PBEsol+DMFT run on ZrMo3Se8 [R-3m] finished: Sommerfeld coefficient γ = 23.89 mJ/(mol K²)